DFT results

With DFT-r2SCAN, we obtain for Tl2Hg3S4 (C2/c) a unit-cell volume (36 atoms) of 968.0 Å³. Calculations on PbSn₃Ca₂Sr₂Te₈ (C2/m) with PET-OMAD-S (machine-learned potential) yield a unit-cell volume of 1060 Å³, a number of formula units Z of 2 and a volume per atom of 33.11 Å³. With PET-OMat-S (machine-learned potential), we obtain for C54 TiSi₂ (Fddd) a unit-cell volume of 339.4 Å³ and a number of formula units Z of 8. With DFT-PBEsol, we obtain for BaPbF6 (R-3) a unit-cell volume (hexagonal axes) of 360.9 Å³ and a number of formula units Z of 3. Calculations on calcite-type FeBO₃ (R3̄c) with PET-OMat-S (machine-learned potential) (remark: not the ground state) yield a unit-cell volume (hexagonal axes, Z = 6) of 278.9 Å³. Calculations on GaIn₃P₂As₂ (Amm2) with AM05 yield a unit-cell volume of 408.2 Å³ and a number of formula units Z of 2. Calculations on PbFe₂As₂ (Pm) with DFT-r2SCAN yield a unit-cell volume of 200.9 Å³, a number of atoms in the cell of 10 and a volume per atom of 20.09 Å³. Calculations on NiNa₅SO₂ (P4/mmm) with DFT-PBE yield a unit-cell volume (Z = 1) of 171.7 Å³. With r²SCAN+rVV10, we obtain for C16H6O10V2 (I4122) a unit-cell volume of 2672 Å³ and a number of atoms in the cell of 136. Calculations on RhRb₄SbBr₁₂ (P4/mmm) with r²SCAN+rVV10 yield a unit-cell volume of 567.7 Å³, a number of atoms in the cell of 18 and a volume per atom of 31.54 Å³. With DFT-HSE06, we obtain for In₂As (P6₃/mmc) a unit-cell volume (Z = 2) of 143.5 Å³. Calculations on Gd8O8S3Te (P4/mmm) with PBE+U yield a unit-cell volume (20 atoms) of 369.8 Å³. Calculations on Pb₄SiGe₅ (Imm2) with PET-OMAD-S (machine-learned potential) yield a unit-cell volume of 585.8 Å³ and a number of formula units Z of 2. With DFT-PBEsol, we obtain for PtCoFe₉Mn (P4mm) a unit-cell volume (Z = 1) of 136.7 Å³. Calculations on InScGe (Cmcm) with DFT-PBEsol yield a unit-cell volume (Z = 4) of 242.3 Å³ and a volume per atom of 20.19 Å³. With DFT-PBEsol, we obtain for InNi₂Y₂ (Immm) a unit-cell volume (Z = 2) of 193.3 Å³. Calculations on cubic perovskite TiBaO₃ with DFT-PBE yield a unit-cell volume (5 atoms) of 65.61 Å³. Calculations on TaRh (P4/mmm) with DFT-PBEsol yield a unit-cell volume of 30.78 Å³ and a number of atoms in the cell of 2. Calculations on Cr (Im-3m) with BEEF-vdW yield a unit-cell volume of 23.12 Å³ and a number of atoms in the cell of 2. With vdW-DF3-opt2, we obtain for Bi₂CdSrRb₂ (P4̄m2) a unit-cell volume of 239.7 Å³ and a number of atoms in the cell of 6. With r²SCAN+rVV10, we obtain for ordered Ge₀.₅Si₀.₅Se₂ (I4̄) a unit-cell volume of 315.6 Å³ and a number of atoms in the cell of 12. Calculations on Li₃ClIBr (Cc) with DFT-PBEsol yield a unit-cell volume of 602.7 Å³ and a number of atoms in the cell of 24. Calculations on Sn₃Cd₆Sr₂ (P6̄2m) with r²SCAN+rVV10 yield a unit-cell volume of 295.6 Å³ and a number of atoms in the cell of 11. Calculations on AgMoBa₂O₆ (C2/m) with optB88-vdW yield a unit-cell volume (20 atoms) of 294.5 Å³ and a volume per atom of 14.72 Å³. With r²SCAN+U, we obtain for NiTiIrO6 (P312) a unit-cell volume (Z = 1) of 92.16 Å³. With r²SCAN+rVV10, we obtain for Ag₃Ni₂Zr (P6/mmm) a unit-cell volume (Z = 1) of 97.94 Å³ and a volume per atom of 16.32 Å³. Calculations on Al₂Ru (Fm3̄m) with r²SCAN+rVV10 yield a unit-cell volume of 197.1 Å³ and a number of atoms in the cell of 12. Calculations on RuTa₅Ge₂ (P4̄m2) with r²SCAN+D3(BJ)-ATM yield a unit-cell volume (Z = 1) of 129.6 Å³ and a volume per atom of 16.20 Å³. Calculations on Ge₂H₁₂B₂N₂ (P2₁/c) with r²SCAN+rVV10 yield a unit-cell volume of 338.7 Å³ and a number of formula units Z of 2. Calculations on CdPb₇Te₈ (Pmmm) with DFT-PBEsol yield a unit-cell volume of 522.0 Å³ and a number of formula units Z of 1. With DFT-r2SCAN, we obtain for W2VSi2C5 (P3m1) a unit-cell volume (Z = 1) of 115.5 Å³. Calculations on VMnSe₃F (R3̄m) with r²SCAN+rVV10 yield a unit-cell volume (hexagonal axes) of 674.3 Å³, a number of atoms in the cell of 36 and a volume per atom of 18.73 Å³.